ditantalum silicide (space group I4/mcm), neutral Si vacancy defect, in the silicon-rich limit by r²SCAN -> E_f 3.64 eV
BaPd2S4 (space group P21/m), neutral Ba vacancy defect, in the barium-rich limit by r²SCAN -> E_f 6.89 eV
Ca6Sn2O (space group Fm-3m), neutral O vacancy, 36-atom cell, from the pure elements by HSE (remark: doubtful: it includes the strain energy of another functional's geometry) -> E_f 6.51 eV
Cu5SnO4(BO3)2 (space group P21/c), neutral Cu vacancy defect, 2b site (0.5, 0, 0), under Cu-rich conditions by r²SCAN -> E_f 2.40 eV
barium zinc oxide (space group P3121), neutral Zn vacancy defect, in the zinc-rich limit by r²SCAN -> E_f 5.25 eV
Rb2ScAgF6 (space group Fm-3m), neutral Rb vacancy defect, 30-atom supercell, referenced to the pure elements by PET-OMat-S (machine-learned potential) -> E_f 4.37 eV
ordered SrPd2Ga1.5Al0.5 (space group P-4m2), neutral antisite Pd on the Ga sublattice (4-fold site), 40-atom supercell, referenced to the pure elements by r²SCAN+SOC -> E_f 0.41 eV
ordered Hf0.75Zr0.25S1.25Te0.75 (space group Pm), neutral S vacancy defect (site 2 of 5), 24-atom supercell, referenced to the pure elements by rVV10 -> E_f 4.19 eV
BaAu11Zn (space group P-1), neutral N interstitial, 26-atom cell, from the pure elements by GGA-PBEsol -> E_f 2.37 eV
cadmium(II) selenide (space group R3m), neutral Cd vacancy defect (site 3 of 3), 24-atom cell, Se-rich growth conditions by DFT-LDA (remark: doubtful: it includes the strain energy of another functional's geometry) -> E_f 2.55 eV
Zr2TiSn2Se10 (space group P3m1), neutral antisite Zr on the Sn sublattice (site 1 of 2), 45-atom supercell, referenced to the pure elements by rVV10 -> E_f -2.46 eV
Zr2Cu2Zn (space group P4/mbm), neutral Zn vacancy, 30-atom cell, from the pure elements by GGA-PBEsol -> E_f 2.74 eV
Ba2MnO4 (space group I4/mmm), neutral O vacancy defect, in the oxygen-rich limit by r²SCAN -> E_f 2.31 eV
Ir3Ni5 (space group Cmmm), neutral Ni vacancy (site 2 of 3), 32-atom cell, Ni-rich by HSE (remark: doubtful: it includes the strain energy of another functional's geometry) -> E_f 1.60 eV
alpha′-Ag3In, neutral Ag vacancy defect, in the silver-rich limit by r²SCAN -> E_f 0.51 eV
LaAg3Zn2 (space group P6/mmm), neutral La vacancy defect, 36-atom supercell, referenced to the pure elements by r²SCAN+SOC (remark: doubtful: it includes the strain energy of another functional's geometry) -> E_f 2.54 eV
ordered In0.5Ga0.5N (space group Pmc21), neutral N vacancy defect, 2b site (0.5, 0.36, 0.14), under N-rich conditions by r²SCAN -> E_f 1.51 eV
ScSbSe2Te (space group P1), neutral Sc vacancy defect (next to 6 Se), 30-atom supercell, referenced to the pure elements by BEEF-vdW (remark: doubtful: it includes the strain energy of another functional's geometry) -> E_f 4.95 eV
TiPt3Si6 (space group P3m1), neutral native Pt interstitial, 30-atom supercell, referenced to the pure elements by GGA-PBEsol -> E_f -0.29 eV
Cu4GaP10 (space group R3m), neutral P vacancy (site 4 of 4), 30-atom cell, from the pure elements by HSE (remark: doubtful: it includes the strain energy of another functional's geometry) -> E_f 0.84 eV
La4SnSb2 (space group I-42d), neutral antisite Sn on the Sb sublattice, 28-atom supercell, referenced to the pure elements by HSE (remark: doubtful: it includes the strain energy of another functional's geometry) -> E_f 0.94 eV
Pd3Se4 (space group R-3m), neutral Se vacancy defect (site 2 of 2), 28-atom cell, Pd-rich growth conditions by optB88-vdW (remark: doubtful: it includes the strain energy of another functional's geometry) -> E_f 0.96 eV
ordered K0.5Rb0.5UO3 (space group Fm-3m), neutral Rb vacancy defect, 40-atom supercell, referenced to the pure elements by r²SCAN -> E_f 3.08 eV
Rh2AgZn3 (space group Cmmm), neutral Ag vacancy defect, 24-atom supercell, referenced to the pure elements by DFT-LDA (remark: doubtful: it includes the strain energy of another functional's geometry) -> E_f 0.88 eV